Simulation summary

When Tb on Ba's site in BaGa2Si2O8 in C2/c is calculated with r2SCAN with HSE06 band edges, the number of unpaired electrons outside 4f shells in charge state +1 is 0.00, the number of unpaired electrons outside 4f shells in charge state 0 is 1 and the number of unpaired electrons outside 4f shells in charge state -1 is 0.00.
When Tb at the Mg position (Tb<sub>Mg</sub>) in sodalite-type Mg<sub>4</sub>P<sub>6</sub>N<sub>12</sub>S is calculated with r2SCAN with HSE06 band edges, the number of unpaired electrons outside 4f shells in charge state +1 is 0.00, the number of unpaired electrons outside 4f shells in charge state 0 is 1, the number of unpaired electrons outside 4f shells in charge state -1 is 0.00 and the number of unpaired electrons outside 4f shells in charge state -3 is 0.00.